First-principles data

## tetragonal Rb2TcBr4Cl2 [I4/mmm, #139]
r2SCAN+rVV10 results
mean Bader basin volume (Rb): 27.6 Å³
mean Bader basin volume (Tc): 13.2 Å³
mean Bader basin volume (Br): 34.8 Å³
mean Bader basin volume (Cl): 30.3 Å³

## Pt2InAl [Pmmm]
DFT-r2SCAN results
mean Bader basin volume (Pt): 22.0 Å³
mean Bader basin volume (In): 15.7 Å³
mean Bader basin volume (Al): 4.7 Å³

## hexagonal Rb8SnO6 (rubidium tin oxide) [P63cm, #185]
r2SCAN+rVV10 results
mean Bader basin volume (Rb): 26.9 Å³
mean Bader basin volume (Sn): 15.4 Å³
mean Bader basin volume (O): 20.8 Å³

## LiCaPt2Si2 [P-3m1]
DFT-r2SCAN results
mean Bader basin volume (Li): 3.0 Å³
mean Bader basin volume (Ca): 13.8 Å³
mean Bader basin volume (Pt): 28.3 Å³
mean Bader basin volume (Si): 15.0 Å³

## orthorhombic BaNi5As2 (barium nickel arsenide) [Immm, #71]
DFT-r2SCAN results
mean Bader basin volume (Ba): 22.7 Å³
mean Bader basin volume (Ni): 13.5 Å³
mean Bader basin volume (As): 16.9 Å³

## orthorhombic Ba-Ca-Au compound Ba3Ca2Au3 [Cmcm, #63]
DFT-r2SCAN results
mean Bader basin volume (Ba): 34.9 Å³
mean Bader basin volume (Ca): 17.7 Å³
mean Bader basin volume (Au): 46.5 Å³

## FrSc5Se8 [C2/m]
r2SCAN+rVV10 results
mean Bader basin volume (Fr): 39.5 Å³
mean Bader basin volume (Sc): 10.7 Å³
mean Bader basin volume (Se): 33.6 Å³

## triclinic Mg2Cr2O7 (magnesium chromium oxide) [P-1, #2]
r2SCAN+U results
mean Bader basin volume (Mg): 4.8 Å³
mean Bader basin volume (Cr): 7.3 Å³
mean Bader basin volume (O): 15.2 Å³

## Y3PdZn3 [Imm2]
DFT-r2SCAN results
mean Bader basin volume (Y): 18.0 Å³
mean Bader basin volume (Pd): 25.6 Å³
mean Bader basin volume (Zn): 24.9 Å³

## rhombohedral Pt6Ga8Ge (platinum gallium germanide) [R-3, #148]
DFT-r2SCAN results
mean Bader basin volume (Pt): 21.3 Å³
mean Bader basin volume (Ga): 13.2 Å³
mean Bader basin volume (Ge): 14.1 Å³

## tetragonal BiZrGe2O8 [I-4m2, #119]
DFT-r2SCAN results
mean Bader basin volume (Bi): 13.8 Å³
mean Bader basin volume (Zr): 9.8 Å³
mean Bader basin volume (Ge): 8.1 Å³
mean Bader basin volume (O): 13.7 Å³

## HfCu2Au8 [C2/m]
DFT-r2SCAN results
mean Bader basin volume (Hf): 12.4 Å³
mean Bader basin volume (Cu): 11.4 Å³
mean Bader basin volume (Au): 18.5 Å³

## hexagonal LaRh6Sb4 (lanthanum rhodium antimonide) [P-6m2, #187]
DFT-r2SCAN results
mean Bader basin volume (La): 21.0 Å³
mean Bader basin volume (Rh): 18.0 Å³
mean Bader basin volume (Sb): 18.5 Å³

## KLiY2Se4 [Cmcm]
r2SCAN+rVV10 results
mean Bader basin volume (K): 20.9 Å³
mean Bader basin volume (Li): 3.4 Å³
mean Bader basin volume (Y): 15.3 Å³
mean Bader basin volume (Se): 37.9 Å³

## orthorhombic Ca-Ni-Ru compound CaNiRu [Imma, #74]
DFT-r2SCAN results
mean Bader basin volume (Ca): 12.5 Å³
mean Bader basin volume (Ni): 16.3 Å³
mean Bader basin volume (Ru): 20.8 Å³

## orthorhombic Ba3In2As4 (barium indium arsenide) [Pnnm, #58]
r2SCAN+rVV10 results
mean Bader basin volume (Ba): 28.9 Å³
mean Bader basin volume (In): 24.2 Å³
mean Bader basin volume (As): 38.6 Å³

## orthorhombic Ta-W-Mo compound TaW3Mo4 [Immm, #71]
DFT-r2SCAN results
mean Bader basin volume (Ta): 14.6 Å³
mean Bader basin volume (W): 17.0 Å³
mean Bader basin volume (Mo): 15.6 Å³

## Rh2InGa [P4/mmm]
DFT-r2SCAN results
mean Bader basin volume (Rh): 17.0 Å³
mean Bader basin volume (In): 15.0 Å³
mean Bader basin volume (Ga): 10.9 Å³

## tetragonal Ni-Pt-Au compound NiPt4Au [P4/mmm, #123]
DFT-r2SCAN results
mean Bader basin volume (Ni): 9.6 Å³
mean Bader basin volume (Pt): 16.0 Å³
mean Bader basin volume (Au): 16.0 Å³

## tetragonal La-Pt-Ag compound La2Pt2Ag [P4/mbm, #127]
DFT-r2SCAN results
mean Bader basin volume (La): 21.2 Å³
mean Bader basin volume (Pt): 26.6 Å³
mean Bader basin volume (Ag): 25.8 Å³

## tetragonal Y-Ru-Ir-Ga compound Y2RuIr3Ga4 [P-4m2, #115]
DFT-r2SCAN results
mean Bader basin volume (Y): 15.4 Å³
mean Bader basin volume (Ru): 19.6 Å³
mean Bader basin volume (Ir): 25.1 Å³
mean Bader basin volume (Ga): 13.7 Å³

## Sr2FeGa3 [P63/mmc]
DFT-r2SCAN results
mean Bader basin volume (Sr): 19.9 Å³
mean Bader basin volume (Fe): 18.5 Å³
mean Bader basin volume (Ga): 25.7 Å³

## orthorhombic LiYb(CN2)2 [Pbcn, #60]
DFT-r2SCAN results
mean Bader basin volume (Li): 3.6 Å³
mean Bader basin volume (Yb): 12.8 Å³
mean Bader basin volume (C): 6.7 Å³
mean Bader basin volume (N): 17.7 Å³

## RbEu(SO4)2 [C2/c]
DFT-r2SCAN results
mean Bader basin volume (Rb): 25.4 Å³
mean Bader basin volume (Eu): 14.8 Å³
mean Bader basin volume (S): 3.4 Å³
mean Bader basin volume (O): 15.3 Å³

## hexagonal Hf4AlSnC2 (hafnium aluminum tin carbide) [P-6m2, #187]
DFT-r2SCAN results
mean Bader basin volume (Hf): 14.0 Å³
mean Bader basin volume (Al): 24.3 Å³
mean Bader basin volume (Sn): 27.1 Å³
mean Bader basin volume (C): 14.0 Å³

## MgNi2Ga2 [P-3m1]
DFT-r2SCAN results
mean Bader basin volume (Mg): 5.6 Å³
mean Bader basin volume (Ni): 16.4 Å³
mean Bader basin volume (Ga): 16.7 Å³

## C6H4KNO3 [P21/c]
r2SCAN+rVV10 results
mean Bader basin volume (K): 18.6 Å³
mean Bader basin volume (C): 9.9 Å³
mean Bader basin volume (O): 15.0 Å³
mean Bader basin volume (N): 7.2 Å³
mean Bader basin volume (H): 6.6 Å³

## blue vitriol (CuSO4·5H2O)
r2SCAN+U+rVV10 results
mean Bader basin volume (Cu): 9.2 Å³
mean Bader basin volume (H): 1.6 Å³
mean Bader basin volume (S): 3.6 Å³
mean Bader basin volume (O): 16.0 Å³

## orthorhombic K2MnSe2 (potassium manganese selenide) [Ibam, #72]
r2SCAN+rVV10 results
mean Bader basin volume (K): 22.7 Å³
mean Bader basin volume (Mn): 14.0 Å³
mean Bader basin volume (Se): 43.6 Å³

## tetragonal Mo-Pt-Cu compound MoPt2Cu [P4/mmm, #123]
DFT-r2SCAN results
mean Bader basin volume (Mo): 12.5 Å³
mean Bader basin volume (Pt): 17.0 Å³
mean Bader basin volume (Cu): 10.6 Å³

## hexagonal CaLaNi2Sb2 (calcium lanthanum nickel antimonide) [P63/mmc, #194]
DFT-r2SCAN results
mean Bader basin volume (Ca): 14.4 Å³
mean Bader basin volume (La): 22.6 Å³
mean Bader basin volume (Ni): 19.2 Å³
mean Bader basin volume (Sb): 32.1 Å³

## monoclinic Ti-Ni-Ir compound Ti6Ni5Ir [C2/m, #12]
DFT-r2SCAN results
mean Bader basin volume (Ti): 10.0 Å³
mean Bader basin volume (Ni): 16.2 Å³
mean Bader basin volume (Ir): 22.8 Å³